non-crystalline Se62Ge31Sb7 by r2SCAN+rVV10 (remark: a learned potential made the glass; its conductivities tend to be high) → minimum thermal conductivity κ_min at 300 K from the Cahill model 0.27 W/m·K, high-temperature amorphous limit of thermal conductivity (Cahill–Pohl) 0.27 W/m·K, P-wave velocity VP 2.26 km/s, transverse sound velocity 1.25 km/s
amorphous Zr66Sr18Al16 oxide by r2SCAN+rVV10 (remark: a learned potential made the glass) → minimum thermal conductivity κ_min at 300 K from the Cahill model 1.0 W/m·K, high-temperature amorphous limit of thermal conductivity (Cahill–Pohl) 1.2 W/m·K, P-wave velocity VP 5.70 km/s, transverse sound velocity 3.03 km/s
amorphous Ge29Si21Te42Se8 by r2SCAN+rVV10 (remark: a learned potential made the glass; its conductivities tend to be high) → minimum thermal conductivity κ_min at 300 K from the Cahill model 0.32 W/m·K, high-temperature amorphous limit of thermal conductivity (Cahill–Pohl) 0.32 W/m·K, P-wave velocity VP 2.69 km/s, transverse sound velocity 1.54 km/s
non-crystalline Al2O3-Sc2O3 (molar ratio 67:33) by r2SCAN+rVV10 (remark: a learned potential made the glass) → minimum thermal conductivity κ_min at 300 K from the Cahill model 1.4 W/m·K, high-temperature amorphous limit of thermal conductivity (Cahill–Pohl) 1.8 W/m·K, P-wave velocity VP 7.55 km/s, transverse sound velocity 4.13 km/s
non-crystalline SiO2-Al2O3 (molar ratio 91.3:8.7) by r2SCAN+rVV10 (remark: a learned potential made the glass) → minimum thermal conductivity κ_min at 300 K from the Cahill model 1.0 W/m·K, high-temperature amorphous limit of thermal conductivity (Cahill–Pohl) 1.2 W/m·K, P-wave velocity VP 5.86 km/s, transverse sound velocity 3.50 km/s
non-crystalline In2O3-SnO2-HfO2 (molar ratio 61.3:27.4:11.3) by r2SCAN+rVV10 (remark: a learned potential made the glass) → minimum thermal conductivity κ_min at 300 K from the Cahill model 0.87 W/m·K, high-temperature amorphous limit of thermal conductivity (Cahill–Pohl) 0.96 W/m·K, P-wave velocity VP 4.84 km/s, transverse sound velocity 2.40 km/s
non-crystalline Se73Ge21Sb6 by r2SCAN+rVV10 (remark: a learned potential made the glass; its conductivities tend to be high) → minimum thermal conductivity κ_min at 300 K from the Cahill model 0.24 W/m·K, high-temperature amorphous limit of thermal conductivity (Cahill–Pohl) 0.25 W/m·K, P-wave velocity VP 2.09 km/s, transverse sound velocity 1.13 km/s
non-crystalline Ge47Te27Se26 by r2SCAN+rVV10 (remark: a learned potential made the glass; its conductivities tend to be high) → minimum thermal conductivity κ_min at 300 K from the Cahill model 0.32 W/m·K, high-temperature amorphous limit of thermal conductivity (Cahill–Pohl) 0.33 W/m·K, P-wave velocity VP 2.62 km/s, transverse sound velocity 1.45 km/s
non-crystalline ZrO2–Al2O3 (82.4 mol% ZrO2, 17.6 mol% Al2O3) by r2SCAN+rVV10 (remark: a learned potential made the glass) → minimum thermal conductivity κ_min at 300 K from the Cahill model 1.2 W/m·K, high-temperature amorphous limit of thermal conductivity (Cahill–Pohl) 1.4 W/m·K, P-wave velocity VP 6.24 km/s, transverse sound velocity 3.35 km/s
non-crystalline Hf0.88Si0.12O0.8N0.8 by r2SCAN+rVV10 (remark: a learned potential made the glass) → minimum thermal conductivity κ_min at 300 K from the Cahill model 0.95 W/m·K, high-temperature amorphous limit of thermal conductivity (Cahill–Pohl) 1.1 W/m·K, P-wave velocity VP 4.92 km/s, transverse sound velocity 2.62 km/s
non-crystalline Ta2O5–Y2O3–ZrO2 (53.7 mol% Ta2O5, 31.5 mol% Y2O3, 14.8 mol% ZrO2) by r2SCAN+rVV10 (remark: a learned potential made the glass) → minimum thermal conductivity κ_min at 300 K from the Cahill model 0.86 W/m·K, high-temperature amorphous limit of thermal conductivity (Cahill–Pohl) 0.95 W/m·K, P-wave velocity VP 4.62 km/s, transverse sound velocity 2.44 km/s
amorphous Ti50Zr32La18 oxide by r2SCAN+rVV10 (remark: a learned potential made the glass) → minimum thermal conductivity κ_min at 300 K from the Cahill model 1.0 W/m·K, high-temperature amorphous limit of thermal conductivity (Cahill–Pohl) 1.2 W/m·K, P-wave velocity VP 5.77 km/s, transverse sound velocity 2.98 km/s
amorphous Si83Zr9Al8 oxide by r2SCAN+rVV10 (remark: a learned potential made the glass; the cells have voids) → minimum thermal conductivity κ_min at 300 K from the Cahill model 0.97 W/m·K, high-temperature amorphous limit of thermal conductivity (Cahill–Pohl) 1.1 W/m·K, P-wave velocity VP 5.40 km/s, transverse sound velocity 3.34 km/s
amorphous In62Ga38 oxide by r2SCAN+rVV10 (remark: a learned potential made the glass) → minimum thermal conductivity κ_min at 300 K from the Cahill model 0.93 W/m·K, high-temperature amorphous limit of thermal conductivity (Cahill–Pohl) 1.0 W/m·K, P-wave velocity VP 5.12 km/s, transverse sound velocity 2.57 km/s
non-crystalline Se49Ge45As6 by r2SCAN+rVV10 (remark: a learned potential made the glass; its conductivities tend to be high) → minimum thermal conductivity κ_min at 300 K from the Cahill model 0.35 W/m·K, high-temperature amorphous limit of thermal conductivity (Cahill–Pohl) 0.36 W/m·K, P-wave velocity VP 2.75 km/s, transverse sound velocity 1.53 km/s
non-crystalline SiO2–La2O3–B2O3 (67.5 mol% SiO2, 22.5 mol% La2O3, 9.9 mol% B2O3) by r2SCAN+rVV10 (remark: a learned potential made the glass) → minimum thermal conductivity κ_min at 300 K from the Cahill model 0.87 W/m·K, high-temperature amorphous limit of thermal conductivity (Cahill–Pohl) 0.96 W/m·K, P-wave velocity VP 4.88 km/s, transverse sound velocity 2.53 km/s
non-crystalline Ge30Se26S23Sb21 by r2SCAN+rVV10 (remark: a learned potential made the glass; its conductivities tend to be high) → minimum thermal conductivity κ_min at 300 K from the Cahill model 0.34 W/m·K, high-temperature amorphous limit of thermal conductivity (Cahill–Pohl) 0.35 W/m·K, P-wave velocity VP 2.72 km/s, transverse sound velocity 1.52 km/s
non-crystalline Ta2O5–SiO2 (37.9 mol% Ta2O5, 62.1 mol% SiO2) by r2SCAN+rVV10 (remark: a learned potential made the glass) → minimum thermal conductivity κ_min at 300 K from the Cahill model 0.79 W/m·K, high-temperature amorphous limit of thermal conductivity (Cahill–Pohl) 0.85 W/m·K, P-wave velocity VP 4.12 km/s, transverse sound velocity 2.45 km/s
non-crystalline HfO2–Al2O3–ZrO2 (78.5 mol% HfO2, 10.5 mol% Al2O3, 11 mol% ZrO2) by r2SCAN+rVV10 (remark: a learned potential made the glass) → minimum thermal conductivity κ_min at 300 K from the Cahill model 0.98 W/m·K, high-temperature amorphous limit of thermal conductivity (Cahill–Pohl) 1.1 W/m·K, P-wave velocity VP 5.16 km/s, transverse sound velocity 2.65 km/s
amorphous Sn44In39Ga17 oxide by r2SCAN+rVV10 (remark: a learned potential made the glass) → minimum thermal conductivity κ_min at 300 K from the Cahill model 0.94 W/m·K, high-temperature amorphous limit of thermal conductivity (Cahill–Pohl) 1.1 W/m·K, P-wave velocity VP 5.13 km/s, transverse sound velocity 2.65 km/s
non-crystalline Al2O3–Ta2O5–HfO2–SiO2 (20.1 mol% Al2O3, 18.8 mol% Ta2O5, 34.7 mol% HfO2, 26.4 mol% SiO2) by r2SCAN+rVV10 (remark: a learned potential made the glass) → minimum thermal conductivity κ_min at 300 K from the Cahill model 0.92 W/m·K, high-temperature amorphous limit of thermal conductivity (Cahill–Pohl) 1.0 W/m·K, P-wave velocity VP 4.81 km/s, transverse sound velocity 2.58 km/s
non-crystalline As39Te37Sb16Ge8 by r2SCAN+rVV10 (remark: a learned potential made the glass; its conductivities tend to be high) → minimum thermal conductivity κ_min at 300 K from the Cahill model 0.29 W/m·K, high-temperature amorphous limit of thermal conductivity (Cahill–Pohl) 0.29 W/m·K, P-wave velocity VP 2.46 km/s, transverse sound velocity 1.33 km/s
non-crystalline Ge38S38Te24 by r2SCAN+rVV10 (remark: a learned potential made the glass; its conductivities tend to be high) → minimum thermal conductivity κ_min at 300 K from the Cahill model 0.33 W/m·K, high-temperature amorphous limit of thermal conductivity (Cahill–Pohl) 0.34 W/m·K, P-wave velocity VP 2.68 km/s, transverse sound velocity 1.53 km/s
non-crystalline SnO2-In2O3 (31.6 mol% In2O3, balance SnO2) by r2SCAN+rVV10 (remark: a learned potential made the glass) → minimum thermal conductivity κ_min at 300 K from the Cahill model 0.93 W/m·K, high-temperature amorphous limit of thermal conductivity (Cahill–Pohl) 1.0 W/m·K, P-wave velocity VP 5.14 km/s, transverse sound velocity 2.64 km/s